First-principles data

Compound  Symmetry  Theory  Result
rhombohedral tricobalt tellurate  R3  r2SCAN+U  mean Bader basin volume V_Bader of Co 9.4 Å3; mean Bader basin volume V_Bader of Te 8.7 Å3; mean Bader basin volume V_Bader of O 11.9 Å3
C18H38N4O8  P-1  r2SCAN+rVV10  mean Bader basin volume V_Bader of C 7.4 Å3; mean Bader basin volume V_Bader of H 5.0 Å3; mean Bader basin volume V_Bader of O 18.0 Å3; mean Bader basin volume V_Bader of N 13.7 Å3